Calculated properties

Task: estimate the HSE06+D3 result for triarsenic acid (H5As3O10) (P-1).
Answer: cell volume V (18 atoms) 181.8 Å³

Q: What does PET-OMAD-S (machine-learned potential) give for AgInBi (Immm)?
A: The volume of the unit cell (Z = 4) is 289.0 Å³ and the volume per atom is 24.08 Å³.

Task: estimate the HSE result for rock-salt rubidium hydride (Fm-3m).
Answer: volume of the unit cell 217.0 Å³ and number of atoms in the cell 8

Q: What does r²SCAN give for RbPa(PO4)2 (P-3)?
A: The unit-cell volume is 208.4 Å³ and the number of formula units Z is 1.

Q: What does PET-OMAD-S (machine-learned potential) give for W2B3 (Imm2)?
A: The unit cell volume (10 atoms) is 96.49 Å³ and the volume per atom is 9.649 Å³.

Q: What does GGA-PBEsol give for Li2Ba2BiSb (Imma)?
A: The unit-cell volume (24 atoms) is 735.4 Å³.

Task: estimate the r²SCAN result for Ca16Mg12Ga (Cm).
Answer: volume of the conventional unit cell (Z = 2) 1868 Å³ and volume per atom 32.20 Å³

Task: estimate the r2SCAN+U result for BaMnO2 (Cmce).
Answer: unit cell volume 533.4 Å³ and number of formula units Z 8

Task: estimate the r²SCAN result for bcc Fe (Im-3m).
Answer: cell volume (2 atoms) 23.53 Å³ and volume per atom 11.76 Å³

Q: What does SevenNet-l3i5 (machine-learned potential) give for CsAg2BrCl2 (Cmcm)?
A: The volume of the unit cell is 829.7 Å³ and the number of formula units Z is 4.

Task: estimate the r2SCAN+rVV10 result for Cs2CaScI6 (Imm2).
Answer: conventional cell volume 1691 Å³ and number of atoms in the cell 40

Task: estimate the r2SCAN+D3 result for LuNi2B2C (I4/mmm).
Answer: unit cell volume (Z = 2) 123.2 Å³